formula & space group & functional & net spin moment [μ_B/atom] \\
\hline
O12 Pb1 Pu3 Rb2 & P$\bar{1}$, triclinic & r2SCAN+U & 0.11 \\